Simulation summary

- Hf2Ti2C3 (C2/m), (100) surface, ending in C over Hf: DFT-r2SCAN work function Φ 5.6 eV
- MnFe3Si4 (R3, no. 146), (11-20) facet, terminated by a half-occupied layer of Si, with Si and MnSi beneath: DFT-r2SCAN work function Φ 4.8 eV
- BaMg4Zn (Pmma, no. 51), (101) facet, Ba-terminated, with Mg beneath: DFT-r2SCAN work function Φ 2.6 eV
- La6AlTe2 (P-62m, no. 189), (10-10) facet, 14.9-Å-thick slab: DFT-PBEsol work function Φ 3.0 eV
- Ta2MoGe2Si4 (C2, no. 5), (001) facet, 13.2-Å-thick slab: HISS+SOC work function Φ 4.3 eV
- Y2PdGe2 (P4/mbm, no. 127), (100) facet, 6.8-Å-thick slab: optB88-vdW work function Φ 3.7 eV
- Sb4Se3Te3 (Immm, no. 71), (010) facet, 12.1-Å-thick slab: HISS work function Φ 4.4 eV
- metallic rhodium (Rh), thin (0001)-oriented layer, approximately 13 Å thick, with Ni on the outermost Rh sites: EV93 work function Φ 4.1 eV
- Ba7Bi3O2 (I4/mmm, no. 139), (103) facet, Ba-terminated, with BaO beneath: r²SCAN+rVV10 work function Φ 2.2 eV
- Ti4GeN3 (P63/mmc, no. 194), (10-12) facet: DFT-r2SCAN work function Φ 3.3 eV
- Ce5AgSn3 (P63/mcm), (0001) surface, ending in Ce3Sn3 over Ce2Ag: DFT-r2SCAN work function Φ 3.5 eV